Simulation summary

Compound & Space group & Method & Remark & Result \\
\hline
In2GeTe & I-42d, tetragonal & Boltzmann equation in r²SCAN & - & off-diagonal share of the lattice thermal conductivity at room temperature from r2SCAN Boltzmann transport 2.00 %; maximum-to-minimum directional phonon thermal conductivity ratio at room temperature from the r²SCAN functional 1.1; κ_lat along the lowest-conductivity axis (T = 300 K, r²SCAN) 5.18 W/mK; mean phonon Γ/ω (r2SCAN, 300 K) 1.0 %; BTE-calculated mean phonon thermal conductivity κph at room temperature using the r²SCAN functional 5.54 W/mK \\
TaI2Br2 & Immm, orthorhombic & Boltzmann equation in r²SCAN+rVV10 & - & off-diagonal share of the lattice thermal conductivity at room temperature from r2SCAN Boltzmann transport 3.31 %; max/min LTC anisotropy at room temperature (DFT-r2SCAN + BTE) 6.91; κ_lat along the lowest-conductivity axis (T = 300 K, BTE, r²SCAN) 0.56 W/mK; average phonon linewidth-to-frequency ratio at room temperature from the Boltzmann transport equation with r2SCAN 1.48 %; BTE-calculated mean phonon thermal conductivity κph at room temperature using the r²SCAN functional 1.72 W/mK \\
KCuS & Pnma, orthorhombic & Boltzmann equation in r²SCAN & - & off-diagonal share of the lattice thermal conductivity at room temperature from r2SCAN Boltzmann transport 8.01 %; max/min LTC anisotropy at room temperature (DFT-r2SCAN + BTE) 2.36; κ_lat along the lowest-conductivity axis (T = 300 K, BTE, r²SCAN) 1.12 W/mK; average phonon linewidth-to-frequency ratio at room temperature from the Boltzmann transport equation with r2SCAN 3.87 %; BTE-calculated mean phonon thermal conductivity κph at room temperature using the r²SCAN functional 1.67 W/mK \\
MgCd2ZnTe4 & I-4, tetragonal & Boltzmann equation in r²SCAN+rVV10 & - & off-diagonal share of the lattice thermal conductivity at room temperature from r2SCAN Boltzmann transport 1.55 %; max/min LTC anisotropy at room temperature (DFT-r2SCAN + BTE) 1.09; minimum over directions of the lattice thermal conductivity (LTC) at room temperature using r²SCAN with a dispersion correction 4.43 W/mK; average phonon linewidth-to-frequency ratio at room temperature from the Boltzmann transport equation with r2SCAN 1.47 %; BTE-calculated mean phonon thermal conductivity κph at room temperature using the r²SCAN functional 4.71 W/mK \\
Cu2CdGeSe3S & Cm & Boltzmann equation in r²SCAN & - & off-diagonal share of the lattice thermal conductivity at room temperature from r2SCAN Boltzmann transport 2.61 %; max/min LTC anisotropy at room temperature (DFT-r2SCAN + BTE) 1.23; κ_lat along the lowest-conductivity axis (T = 300 K, BTE, r²SCAN) 3.60 W/mK; average phonon linewidth-to-frequency ratio at room temperature from the Boltzmann transport equation with r2SCAN 3.62 %; BTE-calculated mean phonon thermal conductivity κph at room temperature using the r²SCAN functional 3.98 W/mK \\
Sr3(BO3)P & P6_3/mmc, hexagonal & Boltzmann equation in r²SCAN & - & off-diagonal share of the lattice thermal conductivity at room temperature from r2SCAN Boltzmann transport 5.88 %; maximum-to-minimum directional phonon thermal conductivity ratio at room temperature from the r²SCAN functional 1.04; κ_lat along the lowest-conductivity axis (T = 300 K, r²SCAN) 2.93 W/mK; mean phonon Γ/ω (r2SCAN, 300 K) 2.3 %; BTE-calculated mean phonon thermal conductivity κph at room temperature using the r²SCAN functional 3.01 W/mK \\
CdI2-type SiS2 & P-3m1, trigonal & Boltzmann equation in r²SCAN+rVV10 & - & off-diagonal share of the lattice thermal conductivity at room temperature from r2SCAN Boltzmann transport 0.57 %; max/min LTC anisotropy at room temperature (DFT-r2SCAN + BTE) 12.25; κ_lat along the lowest-conductivity axis (T = 300 K, BTE, r²SCAN) 2.90 W/mK; average phonon linewidth-to-frequency ratio at room temperature from the Boltzmann transport equation with r2SCAN 1.03 %; direction-averaged lattice thermal conductivity κL at room temperature from dispersion-corrected r2SCAN 24.65 W/mK \\
MgCdTeSe & R3m & Boltzmann equation in r²SCAN+rVV10 & - & off-diagonal share of the lattice thermal conductivity at room temperature from r2SCAN Boltzmann transport 0.84 %; max/min LTC anisotropy at room temperature (DFT-r2SCAN + BTE) 1.27; κ_lat along the lowest-conductivity axis (T = 300 K, BTE, r²SCAN) 5.54 W/mK; average phonon linewidth-to-frequency ratio at room temperature from the Boltzmann transport equation with r2SCAN 1.48 %; BTE-calculated mean phonon thermal conductivity κph at room temperature using the r²SCAN functional 6.54 W/mK; direction-averaged lattice thermal conductivity κL for 20 nm grains at room temperature from dispersion-corrected r2SCAN 2.06 W/mK \\
CuBe2GaSe4 & I-42m, tetragonal & Boltzmann equation in r²SCAN & - & off-diagonal share of the lattice thermal conductivity at room temperature from r2SCAN Boltzmann transport 0.66 %; maximum-to-minimum directional phonon thermal conductivity ratio at room temperature from the r²SCAN functional 1.17; κ_lat along the lowest-conductivity axis (T = 300 K, r²SCAN) 15.25 W/mK; mean phonon Γ/ω (r2SCAN, 300 K) 0.9 %; BTE-calculated mean phonon thermal conductivity κph at room temperature using the r²SCAN functional 16.96 W/mK \\
ScSbO4 & I4_1md, tetragonal & Boltzmann equation in r²SCAN & - & off-diagonal share of the lattice thermal conductivity at room temperature from r2SCAN Boltzmann transport 2.04 %; max/min LTC anisotropy at room temperature (DFT-r2SCAN + BTE) 1.20; κ_lat along the lowest-conductivity axis (T = 300 K, BTE, r²SCAN) 18.39 W/mK; average phonon linewidth-to-frequency ratio at room temperature from the Boltzmann transport equation with r2SCAN 1.09 %; BTE-calculated mean phonon thermal conductivity κph at room temperature using the r²SCAN functional 19.61 W/mK \\
Cu2ZnGeSeS3 & Cm, monoclinic & Boltzmann equation in r²SCAN & - & off-diagonal share of the lattice thermal conductivity at room temperature from r2SCAN Boltzmann transport 1.76 %; max/min LTC anisotropy at room temperature (DFT-r2SCAN + BTE) 1.18; κ_lat along the lowest-conductivity axis (T = 300 K, BTE, r²SCAN) 6.72 W/mK; mean phonon Γ/ω (r2SCAN, 300 K) 2.4 %; BTE-calculated mean phonon thermal conductivity κph at room temperature using the r²SCAN functional 7.19 W/mK \\
AgMg2GaS4 & I-42m, tetragonal & Boltzmann equation in r²SCAN & - & off-diagonal share of the lattice thermal conductivity at room temperature from r2SCAN Boltzmann transport 4.52 %; max/min LTC anisotropy at room temperature (DFT-r2SCAN + BTE) 1.16; κ_lat along the lowest-conductivity axis (T = 300 K, BTE, r²SCAN) 3.19 W/mK; mean phonon Γ/ω (r2SCAN, 300 K) 2.0 %; BTE-calculated mean phonon thermal conductivity κph at room temperature using the r²SCAN functional 3.52 W/mK \\
InSbSe4 & P2/m, monoclinic & Boltzmann equation in r²SCAN & relaxed again to a c axis 18% longer than its try's & off-diagonal share of the lattice thermal conductivity at room temperature from r2SCAN Boltzmann transport 2.62 %; mode-averaged phonon linewidth normalized by frequency at room temperature in r2SCAN with van der Waals corrections 2.1 % \\
KLiTe & P4/nmm, tetragonal & Boltzmann equation in r²SCAN & - & off-diagonal share of the lattice thermal conductivity at room temperature from r2SCAN Boltzmann transport 2.84 %; ratio of the largest to the smallest principal lattice thermal conductivity at room temperature in r2SCAN with van der Waals interactions 1.92; minimum over directions of the lattice thermal conductivity (LTC) at room temperature using r²SCAN with a dispersion correction 1.47 W/mK; mode-averaged phonon linewidth normalized by frequency at room temperature in r2SCAN with van der Waals corrections 2.16 %; ⟨κ_latt⟩ at room temperature (r2SCAN, plus dispersion for layers and chains) 2.37 W/mK \\
BaGeTeO6 & P-6c2, hexagonal & Boltzmann equation in r²SCAN & - & off-diagonal share of the lattice thermal conductivity at room temperature from r2SCAN Boltzmann transport 2.56 %; max/min LTC anisotropy at room temperature (DFT-r2SCAN + BTE) 2.01; κ_lat along the lowest-conductivity axis (T = 300 K, BTE, r²SCAN) 5.85 W/mK; average phonon linewidth-to-frequency ratio at room temperature from the Boltzmann transport equation with r2SCAN 1.03 %; lattice thermal conductivity (κxx + κyy + κzz)/3 at room temperature in r2SCAN 9.8 W/mK \\
KAuSe & Cmcm, orthorhombic & Boltzmann equation in r²SCAN+rVV10 & - & off-diagonal share of the lattice thermal conductivity at room temperature from r2SCAN Boltzmann transport 8.33 %; max/min LTC anisotropy at room temperature (DFT-r2SCAN + BTE) 3.13; κ_lat along the lowest-conductivity axis (T = 300 K, BTE, r²SCAN) 0.50 W/mK; average phonon linewidth-to-frequency ratio at room temperature from the Boltzmann transport equation with r2SCAN 5.92 %; direction-averaged lattice thermal conductivity κL at room temperature from dispersion-corrected r2SCAN 0.90 W/mK \\
Gd2Si2O7 & P2_1/c, monoclinic & Boltzmann equation in r²SCAN & - & off-diagonal share of the lattice thermal conductivity at room temperature from r2SCAN Boltzmann transport 14.91 %; average phonon linewidth-to-frequency ratio at room temperature from the Boltzmann transport equation with r2SCAN 1.85 % \\